Compound  Symmetry  Case  Theory  Result
In7GaTe8  C2  Sn substituting for In (site 5 of 5), 1 in 14  DFT (r2SCAN)  calculated HOMO-LUMO gap 0.000 eV
Ga2Se2Te  I4_1md  germanium-on-gallium substitution (GeGa), site fraction 1/16  DD-RSH-CAM  calculated HOMO-LUMO gap 1.071 eV; total magnetization of the cell 1 μ_B; maximum atom-resolved spin moment 0.289 μ_B